Computed values

formula	space group	theory	result
CaIrGe3	I4mm	r2SCAN	critical temperature T_c (Coulomb pseudopotential μ* = 0.10) 1.5 K; critical temperature T_c (Coulomb pseudopotential μ* = 0.16) 0.44 K
Cs2S2O7 (cesium pyrosulfate)	#15	r2SCAN	conduction-band density-of-states effective mass 0.53 m0; effective density of states at the conduction band edge at 300 K 9.6e+18 cm⁻³; energy difference between the first and second conduction bands 1.04 eV; density of states effective mass of holes 37 m0; effective DOS N_v (T = 300 K) 5.7e+21 cm⁻³; ΔE(VB1–VB2) 0.00 eV